Calculated properties

Compound; Symmetry; System; Theory; Remark; Result
Na3TiP3O9N; P1; -; r2SCAN+U; -; "effective mass m_n* for electrons 12° away from [110] 34 m₀; effective mass m_n* for electrons 12° away from [1−10] 35 m₀"
orthorhombic BaLi2AlS4; I222; lattice fixed to that of BaAg2AlS4; HSE; -; mean density of states in a window of roughly ±0.2 eV centred on E_F 0.799 states/eV per atom
orthorhombic Sr3Al2SnSi; Imm2; -; r²SCAN; -; "electron occupation of the 3p subshell per aluminum atom 2.6; centroid of the occupied Al 3p PDOS (E_F = 0) -2.55 eV; electron occupation of the 5s subshell per tin atom 1.5; centroid of the occupied Sn 5s PDOS (E_F = 0) -7.51 eV; electron occupation of the 5p subshell per tin atom 3.8; centroid of the occupied Sn 5p PDOS (E_F = 0) -2.02 eV"
Hg4S3Te; Pmn21; -; GGA-PBEsol; -; average volume per atom 27 A^3/atom
orthorhombic Au2GaAl6; Immm; -; r²SCAN; -; "volume-specific absorption cross-section σ_abs/V of a small sphere in H₂O (400–700 nm) 6.6 μm²/μm³; volume-specific absorption cross-section σ_abs/V of a small sphere in H₂O (700–1350 nm) 9.2 μm²/μm³"
trigonal VMoSSe3; P3m1; lattice fixed to that of NbMoSSe3; r2SCAN+D3(BJ); without LO-TO splitting; highest optical phonon frequency at Γ 424 cm⁻¹
monoclinic Fe(TeO3)F; P21/c; (001) face, terminated by O over Te, from the bulk band edges; r2SCAN+U; -; surface ionisation energy 5.9 eV
monoclinic InSnS2Br; P21/m; -; r2SCAN+rVV10; -; "exfoliation energy normalised by in-plane area 19.5 meV/Å²; energy cost per atom of exfoliating a layer 85 meV atom⁻¹; ionization potential of the 2D sheet 6.42 eV"
orthorhombic Sc5ZrCo6; Cmmm; -; r2SCAN with spin–orbit coupling; -; "MAE/V 0.037 MJ/m³; anisotropy energy E_ani 0.0072 meV per magnetic atom; spin-only magnetisation 0.12 T"
YSn3; Cmcm; -; r²SCAN; -; "L* value 84; colour parameter a* 0.00; b* (CIELAB color) 5; CIELAB chroma 5"
monoclinic KSbO2; C2/c; -; GGA-PBEsol; -; "lowest ω_opt(Γ) (< 0 if imaginary) 62.02 cm⁻¹; average κ_L at 300 K 1.665 W/(m K); Tr(κ_L)/3 at 300 K with zero isotopic mass variance 1.668 W/(m K)"
trigonal PtAgSn2; P-3m1; -; r²SCAN; -; "plasma energy 6.30 eV; root mean square (RMS) electron velocity on the Fermi surface 9.54 ×10⁵ m/s; ρλ 12.1 ×10⁻¹⁶ Ω m²; smallest principal plasma frequency 5.00 eV; largest principal plasma frequency 6.86 eV; resistivity–mean free path product along the best axis 10.6 ×10⁻¹⁶ Ω m²"
monoclinic Cs3AlO3; P21/c; -; r²SCAN; -; "vib. free energy (50 K) 45 meV atom⁻¹; vib. free energy (100 K) 38 meV atom⁻¹; vib. free energy (200 K) 16 meV atom⁻¹; vib. free energy (298 K) -16 meV atom⁻¹; vib. free energy (600 K) -152 meV atom⁻¹; vib. free energy (1000 K) -390 meV atom⁻¹"
rhombohedral Ag3AuSe2; R32; under uniaxial strain of +2% in the [11-20] direction; PET-MAD-S 1.6 (machine-learned potential); -; lowest ω_opt(Γ) (< 0 if imaginary) 48.59 cm⁻¹
hexagonal AgTe2; P63/mmc; -; HSE; -; calculated bandgap 0.0 eV
orthorhombic SrYCuTe2S; Cmcm; -; r2SCAN+rVV10; -; "mean atoms-in-molecules (AIM) basin volume for Sr 19.6 Å^3; mean atoms-in-molecules (AIM) basin volume for Y 15.2 Å^3; mean atoms-in-molecules (AIM) basin volume for Cu 15.0 Å^3; mean atoms-in-molecules (AIM) basin volume for Te 39.8 Å^3; mean atoms-in-molecules (AIM) basin volume for S 27.2 Å^3"
orthorhombic Ag14AuAl; Amm2; -; r²SCAN; -; "main component V_zz of the EFG tensor at Al 0.19 ×10²¹ V/m²; magnitude of e²qQ/h at the Al site 0.664 MHz; max. NQR freq. (Al) 0.199 MHz"
hexagonal BaAl2O4; P63; O vacancy, site 6c at 0.18 0.68 0.74; HSE; further charges may be stable; "trap level E_t − E_v (+2/0) 3.13 eV; trap depth E_c − E_t (+2/0) 2.68 eV"
Co2MnO6; Cmce; -; r2SCAN+U+rVV10; -; "energy above the convex hull 168 meV atom⁻¹; ρ_calc 4.85 g/cc"
Zr3Ir2PdZn2Al; Amm2; -; r²SCAN; -; "real part of the dielectric function at 633 nm 6.7; absorptive part ε_2 of the complex permittivity for 633 nm light 22"
tetragonal Al2SiSe; I-42d; -; r2SCAN with spin–orbit coupling; -; "intrinsic Seebeck coefficient along the a axis at 900 K -262 uV/K; intrinsic c-axis thermopower at 900 K -194 uV/K"
triclinic RbSn2MoF8; P-1; -; r2SCAN+U; -; Mo-site μ_spin magnitude (incl. SOC) 1.73 μ_B
Sc3GaO; Pm-3m; -; r²SCAN; -; "unscreened Drude plasma frequency ħω_p 3.64 eV; lowest-energy plasmon 9.31 eV; interband threshold energy E_ib 0.47 eV; −ε′/ε″ (633 nm) 0.03; solar absorptivity of the opaque material 48 %; visible light transmission (VLT) through a 10 nm film 21 %"
Mg2GaSn; P4/mmm; 119Sn Mössbauer spectrum; r²SCAN; -; "isomer shift (IS) at the Sn site relative to CaSnO3 or SnO2 2.22 mm/s; Sn quadrupole splitting 0.79 mm/s; main component V_zz of the EFG tensor at Sn -9.53 ×10²¹ V/m²; quadrupole asymmetry parameter for tin 0.00"